DFT results

When SrLaPd in Cmcm is calculated with r2SCAN+rVV10, the magnitude of the La quadrupole coupling constant is 41.7 MHz, the highest pure quadrupole resonance frequency of lanthanum is 8.93 MHz, the EFG tensor eigenvalue Vzz for Pd is -8.77 ×10²¹ V/m², the EFG asymmetry (Pd) is 0.72, the magnitude of the Pd quadrupole coupling constant is 140 MHz and the highest pure quadrupole resonance frequency of palladium is 38.8 MHz.

We ran r2SCAN+rVV10 on RbCuPuTe2Se in P21/m and found that its magnitude of the Cu quadrupole coupling constant is 12.0 MHz, its highest pure quadrupole resonance frequency of copper is 6.30 MHz, its EFG tensor eigenvalue Vzz for Se is -0.85 ×10²¹ V/m² and its EFG asymmetry (Se) is 0.87.

We ran r²SCAN on Ba3SrMg in Pm-3m and found that its magnitude of the Mg quadrupole coupling constant is 4.46 MHz and its highest pure quadrupole resonance frequency of magnesium is 1.33 MHz.

When ScRu4Sn6 in I-42m is calculated with r²SCAN, the magnitude of the Ru quadrupole coupling constant is 71.3 MHz and the highest pure quadrupole resonance frequency of ruthenium is 20.8 MHz.

When Sc3Mg3PtAu2 in P-62m is calculated with r²SCAN, the magnitude of the Mg quadrupole coupling constant is 4.00 MHz and the highest pure quadrupole resonance frequency of magnesium is 1.19 MHz.

We ran r²SCAN on Ba3La2Ti2Nb2O15 in P-3m1 and found that its magnitude of the Ti quadrupole coupling constant is 4.62 MHz, its highest pure quadrupole resonance frequency of titanium is 0.990 MHz, its EFG tensor eigenvalue Vzz for Nb is 8.91 ×10²¹ V/m², its EFG asymmetry (Nb) is 0.00, its magnitude of the Nb quadrupole coupling constant is 69.0 MHz and its highest pure quadrupole resonance frequency of niobium is 11.5 MHz.

We ran r2SCAN+rVV10 on RbKSeS in P3m1 and found that its magnitude of the S quadrupole coupling constant is 46.1 MHz and its highest pure quadrupole resonance frequency of sulfur is 23.1 MHz.

We ran r2SCAN+rVV10 on AgInZrBr6 in P-31c and found that its magnitude of the Br quadrupole coupling constant is 91.3 MHz and its highest pure quadrupole resonance frequency of bromine is 51.2 MHz.